With r2SCAN+U, we obtain for Cs2Ca2NpO6 in #12 a calculated band gap of 3.02 eV.
With r2SCAN+rVV10, we obtain for K2AgNbS4 in Fddd a band centre from the valence band top (filled shells, S 3p) of -2.00 eV.
Calculations on TiTa3Nb2 in #65 with DFT (r2SCAN) yield a magnetic moment of 0.00 μB/atom.
With DFT (r2SCAN), we obtain for Sc2NiCu3 in #166 a volume of 14.4 Å³/atom.
Calculations on BiInTe2 in R3m with DFT (r2SCAN) yield a volume of 35.6 Å³/atom.
With DFT (r2SCAN), we obtain for Sc3Cu2Au in P-3m1 an interband ε2 (0.5 eV) of 88, an interband ε2 (0.75 eV) of 26, an interband ε2 (1 eV) of 12, an interband ε2 (1.25 eV) of 7.1, an interband ε2 (1.5 eV) of 7.1 and an interband ε2 (2 eV) of 5.7.
Calculations on MgIr2Zn3Ge2 in #156 with DFT (r2SCAN) yield a states at the Fermi level of 0.17 per eV per atom.
With r2SCAN's bands fitted to HSE06's (with spin-orbit coupling), we obtain for Tl2Cu2ZrTe4 in #21 a band gap of the bands used, in HSE06 with spin-orbit coupling of 0.99 eV.
Calculations on CaCuO2 in Cmmm with SevenNet-0 (machine-learned potential) yield a shear modulus (Hill average) of 58.06 GPa, a Young's modulus (Hill average) of 148.9 GPa, an elastic constant C11 of 268.3 GPa, an elastic constant C12 of 145.2 GPa, an elastic constant C13 of 30.11 GPa and an elastic constant C33 of 159.9 GPa.
With DD-RSH-CAM, we obtain for interstitial Al in calcium monoaluminate in #11 a transition level above valence band (+3/+2) of 4.45 eV, a transition level below conduction band (+3/+2) of 4.32 eV, a transition level above valence band (+2/+1) of 5.25 eV, a transition level below conduction band (+2/+1) of 3.53 eV, a transition level above valence band (+1/0) of 7.51 eV and a transition level below conduction band (+1/0) of 1.26 eV.
Calculations on AlGaAs2(112) (P-4m2) [zincblende (110)] with a ZnSnP2(110) (I-42d) overlayer, fit 3 with r2SCAN+rVV10 with HSE06 band edges (remark: not checked against measurements) yield a valence offset (film less substrate) of -0.09 eV and a conduction offset (film less substrate) of -0.13 eV.
With DFT (r2SCAN), we obtain for Th2NbB6C3 in #191 a plasma frequency of 3.20 eV, a rms Fermi velocity of 4.15 ×10⁵ m/s, a resistivity times mean free path of 23.8 ×10⁻¹⁶ Ω m², a lowest plasma frequency of 2.91 eV, a highest plasma frequency of 3.72 eV and a resistivity times mean free path along best axis of 19.1 ×10⁻¹⁶ Ω m².
With hybrid DFT (HSE06), we obtain for NbVCl6 in I4/mmm (remark: not the ground state) a volume of 29.3 Å³/atom.
With r2SCAN+U+rVV10, we obtain for CsTi2Cl7 in P2/c an elastic constant (C11) of 27.0 GPa, an elastic constant (C12) of 11.4 GPa, an elastic constant (C13) of 12.6 GPa, an elastic constant (C22) of 49.9 GPa, an elastic constant (C23) of 14.7 GPa and an elastic constant (C33) of 45.9 GPa.
Calculations on Sc2ZrAu6 in #12 with DFT (r2SCAN) yield an interband ε2 (3 eV) of 12 and an interband ε2 (5 eV) of 13.
Calculations on Sc2Ag in Cmcm with DFT (r2SCAN) yield a states at the Fermi level of 1.20 per eV per atom.
With r2SCAN+rVV10, we obtain for K3U2PuS6 in #12 a magnetic moment of 0.92 μB/atom.
With DFT (r2SCAN), we obtain for Ag2Au2Zn3 in #12 a resistivity times mean free path along worst axis of 11.4 ×10⁻¹⁶ Ω m².
Calculations on HgSbAs in #156 with r2SCAN+rVV10 yield a states at the Fermi level of 0.27 per eV per atom.
With DFT (r2SCAN), we obtain for Zr2TaN3 in #194 a volume of 11.5 Å³/atom.
Calculations on the Mg8Pt2Ni(110) surface in #12 (thickness t = 8.5 Å) with WC yield a calculated band gap of 0.00 eV.
Calculations on TlPbNdBr6 in P-31c with r2SCAN+rVV10 yield a distance to the next valence band of 0.15 eV.
With DFT (r2SCAN), we obtain for 6H-Ba3CaIr2O9 in #15 an electrons per atom (filled shells, Ba 5p) of 5.9, a band centre from the Fermi level (filled shells, Ba 5p) of -12.14 eV, an electrons per atom (filled shells, Ir 5d) of 6.3, a band centre from the Fermi level (filled shells, Ir 5d) of -4.74 eV, an electrons per atom (filled shells, O 2p) of 5.0 and a band centre from the Fermi level (filled shells, O 2p) of -3.49 eV.
Calculations on Rb4CdSb2 in #166 with hybrid DFT (HSE06) yield a calculated band gap of 1.31 eV.